Q: What does r2SCAN+rVV10 give for CuGaO2(01-12) [R-3m]/PdSe2(001) [Pbca]?
A: The ideal work of separation (W_sep) is 0.540 J/m^2, the minimum distance across the interface d_min is 2.74 Å and the interface dipole barrier is 0.0852 eV.

Task: estimate the r2SCAN+rVV10 result for F-43m InP(110) on Pca21 ZrO2(110).
Answer: ideal work of separation (W_sep) 0.831 J/m^2, minimum distance across the interface d_min 2.19 Å and interface dipole barrier 1.22 eV